{"compound": "BiSn₅Y₈", "space_group": "I-4, No. 82", "method": "r²SCAN", "n(Y 4d) per atom summed over filled states": 2.0, "mean energy of the filled yttrium 4d states measured from the Fermi level [eV]": -2.19, "n(Sn 5s) per atom summed over filled states": 1.4, "mean energy of the filled tin 5s states measured from the Fermi level [eV]": -7.56, "n(Sn 5p) per atom summed over filled states": 3.2, "mean energy of the filled tin 5p states measured from the Fermi level [eV]": -2.13}
{"compound": "NSSc₄", "space_group": "C2/m, No. 12", "method": "r²SCAN", "n(Sc 3d) per atom summed over filled states": 1.8, "mean energy of the filled scandium 3d states measured from the Fermi level [eV]": -1.96, "n(N 2p) per atom summed over filled states": 4.2, "mean energy of the filled nitrogen 2p states measured from the Fermi level [eV]": -4.31, "n(S 3p) per atom summed over filled states": 4.6, "mean energy of the filled sulfur 3p states measured from the Fermi level [eV]": -5.62}
{"compound": "La2Mg3In4", "space_group": "Cmce", "method": "r²SCAN", "n(La 5d) per atom summed over filled states": 2.3, "mean energy of the filled lanthanum 5d states measured from the Fermi level [eV]": -1.52, "n(La 4f) per atom summed over filled states": 0.1, "mean energy of the filled lanthanum 4f states measured from the Fermi level [eV]": -1.09, "n(In 5s) per atom summed over filled states": 1.3, "mean energy of the filled indium 5s states measured from the Fermi level [eV]": -5.41}
{"compound": "CsIrRhSb₂", "space_group": "I-4m2, No. 119", "method": "r2SCAN+rVV10", "n(Sb 5s) per atom summed over filled states": 1.7, "mean energy of the filled antimony 5s states measured from the Fermi level [eV]": -10.07, "n(Sb 5p) per atom summed over filled states": 3.5, "mean energy of the filled antimony 5p states measured from the Fermi level [eV]": -3.72}
{"compound": "BCo₂IrSc", "space_group": "P4/mmm, No. 123", "method": "r²SCAN", "n(B 2p) per atom summed over filled states": 2.8, "mean energy of the filled boron 2p states measured from the Fermi level [eV]": -4.91}
{"compound": "LaPd₅Sn₂", "space_group": "Immm, No. 71", "method": "r²SCAN", "n(Sn 5s) per atom summed over filled states": 1.4, "mean energy of the filled tin 5s states measured from the Fermi level [eV]": -7.87, "n(Sn 5p) per atom summed over filled states": 2.6, "mean energy of the filled tin 5p states measured from the Fermi level [eV]": -3.36}
{"compound": "Y2ScTe4", "space_group": "C2/m", "method": "r2SCAN+rVV10", "n(Y 4d) per atom summed over filled states": 2.0, "n(Sc 3d) per atom summed over filled states": 1.8, "mean energy of the filled scandium 3d states measured from the Fermi level [eV]": -2.71, "n(Te 5s) per atom summed over filled states": 1.7, "mean energy of the filled tellurium 5s states measured from the Fermi level [eV]": -11.77, "n(Te 5p) per atom summed over filled states": 4.6}
{"compound": "KSbZn", "space_group": "P6₃/mmc, No. 194", "method": "r2SCAN+rVV10", "n(Sb 5p) per atom summed over filled states": 4.6, "VBM-referenced center of mass of the occupied Sb 5p partial DOS [eV]": -1.95}
{"compound": "Ba₂F₁₁Mn₂Rb", "space_group": "I4/mmm, No. 139", "method": "r2SCAN+U", "n(Rb 4p) per atom summed over filled states": 6.0, "VBM-referenced center of mass of the occupied Rb 4p partial DOS [eV]": -9.09, "n(Ba 5p) per atom summed over filled states": 6.0, "VBM-referenced center of mass of the occupied Ba 5p partial DOS [eV]": -10.91, "n(Mn 3d) per atom summed over filled states": 4.8, "VBM-referenced center of mass of the occupied Mn 3d partial DOS [eV]": -3.74}
{"compound": "BaCoCr₂O₈", "space_group": "C2/m, No. 12", "method": "r2SCAN+U", "n(Ba 5p) per atom summed over filled states": 5.9, "VBM-referenced center of mass of the occupied Ba 5p partial DOS [eV]": -11.08, "n(Co 3d) per atom summed over filled states": 7.1, "VBM-referenced center of mass of the occupied Co 3d partial DOS [eV]": -2.69, "n(Cr 3d) per atom summed over filled states": 3.9, "VBM-referenced center of mass of the occupied Cr 3d partial DOS [eV]": -4.52}
{"compound": "Li₈SSb₂", "space_group": "Immm, No. 71", "method": "r²SCAN", "n(Sb 5s) per atom summed over filled states": 1.6, "VBM-referenced center of mass of the occupied Sb 5s partial DOS [eV]": -8.59, "n(Sb 5p) per atom summed over filled states": 4.9, "VBM-referenced center of mass of the occupied Sb 5p partial DOS [eV]": -1.64, "n(S 3p) per atom summed over filled states": 5.4, "VBM-referenced center of mass of the occupied S 3p partial DOS [eV]": -3.47}
{"compound": "Ba₆N₆OOs₂", "space_group": "R-3, No. 148", "method": "r²SCAN", "n(Ba 5p) per atom summed over filled states": 5.9, "mean energy of the filled barium 5p states measured from the Fermi level [eV]": -13.75, "n(Os 5d) per atom summed over filled states": 5.8, "mean energy of the filled osmium 5d states measured from the Fermi level [eV]": -4.64, "n(O 2p) per atom summed over filled states": 5.3, "mean energy of the filled oxygen 2p states measured from the Fermi level [eV]": -3.69}
{"compound": "AgCoLa₄", "space_group": "P2₁/m, No. 11", "method": "r²SCAN", "n(La 5d) per atom summed over filled states": 2.3, "mean energy of the filled lanthanum 5d states measured from the Fermi level [eV]": -1.32, "n(La 4f) per atom summed over filled states": 0.1, "mean energy of the filled lanthanum 4f states measured from the Fermi level [eV]": -1.16, "n(Co 3d) per atom summed over filled states": 7.9, "mean energy of the filled cobalt 3d states measured from the Fermi level [eV]": -1.61}
{"compound": "AsCaRb", "space_group": "P4/nmm, No. 129", "method": "r2SCAN+rVV10", "n(Rb 4p) per atom summed over filled states": 6.0, "VBM-referenced center of mass of the occupied Rb 4p partial DOS [eV]": -11.57, "n(As 4s) per atom summed over filled states": 1.8, "VBM-referenced center of mass of the occupied As 4s partial DOS [eV]": -8.60, "n(As 4p) per atom summed over filled states": 4.9, "VBM-referenced center of mass of the occupied As 4p partial DOS [eV]": -0.49}
{"compound": "AgBaF₆Zn", "space_group": "C2, No. 5", "method": "r²SCAN", "n(Ag 4d) per atom summed over filled states": 9.3, "VBM-referenced center of mass of the occupied Ag 4d partial DOS [eV]": -2.33, "n(Ba 5p) per atom summed over filled states": 5.9, "VBM-referenced center of mass of the occupied Ba 5p partial DOS [eV]": -9.98, "n(Zn 3d) per atom summed over filled states": 10, "VBM-referenced center of mass of the occupied Zn 3d partial DOS [eV]": -3.33}
{"compound": "Fe₂Hf₃In₃", "space_group": "P-62m, No. 189", "method": "r²SCAN", "n(Hf 5d) per atom summed over filled states": 3.2, "mean energy of the filled hafnium 5d states measured from the Fermi level [eV]": -2.14, "n(Fe 3d) per atom summed over filled states": 6.8, "mean energy of the filled iron 3d states measured from the Fermi level [eV]": -2.12, "n(In 5s) per atom summed over filled states": 1.0, "mean energy of the filled indium 5s states measured from the Fermi level [eV]": -6.38}
{"compound": "GaLaPtZn₂", "space_group": "Imm2, No. 44", "method": "r²SCAN", "n(Zn 3d) per atom summed over filled states": 9.9, "mean energy of the filled zinc 3d states measured from the Fermi level [eV]": -7.39, "n(Ga 4s) per atom summed over filled states": 1.4, "mean energy of the filled gallium 4s states measured from the Fermi level [eV]": -6.49, "n(Ga 4p) per atom summed over filled states": 2.7, "mean energy of the filled gallium 4p states measured from the Fermi level [eV]": -2.89}
{"compound": "Cu₂Pt₃Sr", "space_group": "P6/mmm, No. 191", "method": "r²SCAN", "n(Pt 5d) per atom summed over filled states": 9.2, "mean energy of the filled platinum 5d states measured from the Fermi level [eV]": -3.03, "n(Cu 3d) per atom summed over filled states": 9.8, "mean energy of the filled copper 3d states measured from the Fermi level [eV]": -2.47}
{"compound": "GaLa₂Si₃Zn₄", "space_group": "P-4m2, No. 115", "method": "r²SCAN", "n(La 5d) per atom summed over filled states": 2.4, "mean energy of the filled lanthanum 5d states measured from the Fermi level [eV]": -3.32, "n(La 4f) per atom summed over filled states": 0.2, "mean energy of the filled lanthanum 4f states measured from the Fermi level [eV]": -1.87, "n(Zn 3d) per atom summed over filled states": 9.9, "mean energy of the filled zinc 3d states measured from the Fermi level [eV]": -8.22}
{"compound": "C2H2BF3IN", "space_group": "P21/c", "method": "r2SCAN+rVV10", "n(N 2p) per atom summed over filled states": 3.6, "VBM-referenced center of mass of the occupied N 2p partial DOS [eV]": -5.73, "n(I 5p) per atom summed over filled states": 4.8, "VBM-referenced center of mass of the occupied I 5p partial DOS [eV]": -1.06, "n(F 2p) per atom summed over filled states": 5.5, "VBM-referenced center of mass of the occupied F 2p partial DOS [eV]": -4.92}
{"compound": "BaNi3S3", "space_group": "P63/m", "method": "r²SCAN", "n(Ba 5p) per atom summed over filled states": 6.0, "mean energy of the filled barium 5p states measured from the Fermi level [eV]": -13.45, "n(Ni 3d) per atom summed over filled states": 8.8, "mean energy of the filled nickel 3d states measured from the Fermi level [eV]": -2.06, "n(S 3p) per atom summed over filled states": 5.0, "mean energy of the filled sulfur 3p states measured from the Fermi level [eV]": -4.33}
{"compound": "IrSc₆Zn₅", "space_group": "Cmmm, No. 65", "method": "r²SCAN", "n(Sc 3d) per atom summed over filled states": 2.1, "mean energy of the filled scandium 3d states measured from the Fermi level [eV]": -1.81, "n(Ir 5d) per atom summed over filled states": 8.1, "mean energy of the filled iridium 5d states measured from the Fermi level [eV]": -2.94, "n(Zn 3d) per atom summed over filled states": 9.9, "mean energy of the filled zinc 3d states measured from the Fermi level [eV]": -7.29}
{"compound": "CaGe₄Ni₂Y", "space_group": "Amm2, No. 38", "method": "r²SCAN", "n(Ge 4p) per atom summed over filled states": 3.1, "mean energy of the filled germanium 4p states measured from the Fermi level [eV]": -3.43}
{"compound": "Ba2PbIrO6", "space_group": "C2/m", "method": "r²SCAN", "n(Ba 5p) per atom summed over filled states": 5.9, "VBM-referenced center of mass of the occupied Ba 5p partial DOS [eV]": -11.81, "n(Pb 6s) per atom summed over filled states": 1.8, "VBM-referenced center of mass of the occupied Pb 6s partial DOS [eV]": -5.99, "n(Pb 6p) per atom summed over filled states": 1.0, "VBM-referenced center of mass of the occupied Pb 6p partial DOS [eV]": -4.32}